First-principles data

kesterite SnZnCuAgSe4, vacant Sn site (Va_{Sn}) by r²SCAN+rVV10 with HSE06 band edges (remark: further charges may be stable) -> unpaired electrons (charge +2) 0.00, unpaired electrons (charge +1) 1, unpaired electrons (charge 0) 0.00
hexagonal NiPdBa2Sb2 (P-6m2), ε_biax = +2.4% in the (0001) plane by v2-sregTM -> density of states within about 0.2 eV of the Fermi level 0.807 states/eV per atom, spin polarisation near the Fermi level -32.26 %, largest spin moment on one atom 0.354 μB
AgCd (Pm-3m) by DFT-r2SCAN -> density 9.78 g/cm³, energy above competing phases -3 meV/atom, cohesive energy 2.03 eV/atom, states at Fermi level 0.25 per eV per atom
monoclinic YOF (yttrium oxyfluoride) (C2/c), temperature: 1000, phases: crystal by DFT-r2SCAN -> volume of the crystal at 1000 K, by ab initio dynamics 14.07 Å³ per atom
Th2CI3 (C2/m), (60-1) surface by r²SCAN+D4 -> surface energy 0.19 J/m²
orthorhombic PtYGe2 (Immm) by DFT-r2SCAN -> formation energy -0.94 eV per atom
orthorhombic AlIn2Ir2NiTi3 (Amm2) by DFT-r2SCAN -> reflectance (450 nm) 54 %, reflectance (550 nm) 53 %, reflectance (633 nm) 57 %, reflectance (650 nm) 58 %
triclinic MnCu2AsO6 (P1) by r²SCAN+U -> hole mass (at 10° from c) 2.6 m_e, hole mass (at 14° from a) 3.4 m_e, hole mass (at 9° from the normal to the ac plane) 16 m_e
rhombohedral Sr3ScB3O9(11-20) (R-3) by DFT-r2SCAN -> surface ionization energy 3.92 eV
amorphous (SiO2)0.741(Al2O3)0.094(B2O3)0.082(ZrO2)0.082 by DFT-r2SCAN (remark: a learned potential made the glass) -> static dielectric constant 4.533
monoclinic CdAgSbS4 (C2), I-4-ordered by DFT-PBEsol -> volume 25.6 Å³ per atom
monoclinic GaNbO4 (gallium niobate) (C2/m) by DFT-r2SCAN -> elastic Debye temperature 526.4 K